DFT results

SnPd2Ca [R-3m, rhombohedral]
functional: r²SCAN
PDOS(EF) of calcium 3d orbitals per eV per atom of Ca: 0.24
PDOS(EF) of palladium 4d orbitals per eV per atom of Pd: 0.25
PDOS(EF) of tin 5s orbitals per eV per atom of Sn: 0.042
PDOS(EF) of tin 5p orbitals per eV per atom of Sn: 0.74

SrPb2Br6·5H2O [C2/c, monoclinic]
functional: r²SCAN
minimum oxygen–hydrogen bond distance d_min: 0.97 Å
minimum hydrogen–bromine bond distance d_min: 2.32 Å
minimum strontium–oxygen bond distance d_min: 2.52 Å
minimum lead–bromine bond distance d_min: 3.02 Å

PtSrTeO6 [P312, trigonal], 600 K
functional: r²SCAN
lattice thermal conductivity: 4.7 W/m·K
κ_lat without phonon-isotope scattering: 4.8 W/m·K
lattice contribution to the thermal conductivity with 100 nm grains: 3.7 W/m·K
lattice thermal diffusivity αL: 1.8 mm²/s
isochoric heat capacity Cv: 2.67 MJ/(m³ K)
heat-capacity-weighted anharmonic phonon linewidth as a percentage of frequency: 1.7

Pd2AgGe [P4/mmm]
functional: DFT-LDA
mean density of states in a window of roughly ±0.2 eV centred on EF: 0.584 states/eV per atom
average Fermi velocity: 4.817 10⁵ m/s

RhThSi3 [I4mm, tetragonal]
functional: PBEsol + SOC
ωp (E ∥ a): 4.3 eV
c-axis plasma frequency: 2.8 eV

ordered Ta0.5Nb0.5PtSe3Te [P3m1, trigonal]
functional: rev-vdW-DF2
mean density of states in a window of roughly ±0.4 eV centred on EF: 0.361 states/eV per atom

ordered SnS0.5Se1.25Te0.25 [P3m1, trigonal]
functional: r²SCAN+D3(BJ)
theoretical density: 5.612 g cm⁻³
mean nearest-neighbour (NN) spacing: 2.694 Å
cell length a: 3.812 Å
unit-cell parameter c: 24.96 Å
mean distance d_avg of the 6 nearest atoms from the Sn site: 2.710 Å

BiGaIn2 [P21/m, monoclinic]
functional: r²SCAN+rVV10
DOS at the Fermi level (SOC included): 0.40 per eV per atom

a-Si–B–O–N (32.9 at.% Si, 2.9 at.% B, 52.7 at.% O and 11.6 at.% N)
functional: r²SCAN with HSE06's shift
remark: a learned potential made the glass
calculated Tauc gap: 5.42 eV
refractive index at 633 nm: 1.561

Mn2BaF6 [P-31m, trigonal], magnetic ordering: UUD
functional: GW (G0W0 from r²SCAN)
calculated Eg: 5.97 eV

Ga2Mn3CrC2 [P3m1, trigonal]
functional: r²SCAN
V/N: 11.4 Å³ per atom

Mg3Ga4Al4 [Immm]
functional: r²SCAN
absorption cross section per unit volume of a small sphere in water from 400 to 700 nm: 6.7 μm²/μm³
absorption cross section per unit volume of a small sphere in water from 700 to 1350 nm: 3.1 μm²/μm³

BaPtTeS6 [P-31m]
functional: r²SCAN
V/N: 26.8 Å³ per atom

TiZr2Se4 [C2/m, monoclinic]
functional: r²SCAN
ρλ along the worst axis: 57.0 ×10⁻¹⁶ Ω m²

ordered LaAl0.25Ga0.75 [Cm, monoclinic], ε_biax = -1% in the (001) plane
functional: GGA-PBEsol
frequency of the lowest Γ-point optical mode (negative values denote imaginary frequencies): 63.43 cm^-1

Sn4Rh3NiCa2 [P-4m2, tetragonal]
functional: r²SCAN
calculated electronic band gap Eg with SOC included: 0.00 eV